Formula, Space group, Theory, Result
Fe₃ZnCd₂, #123, LDA, volume of the conventional unit cell (Z = 1) 81.17 Å³
cubic perovskite PbHfO₃, -, PBE, conventional cell volume (Z = 1) 71.94 Å³; volume per atom 14.39 Å³
CaMg₂CdS₄, #31, r²SCAN, unit cell volume (16 atoms) 403.7 Å³; volume per atom 25.23 Å³
Cu₃AgGe₂S₄Se₂, #1, PET-OMat-S (machine-learned potential), conventional cell volume 250.0 Å³; number of formula units Z 1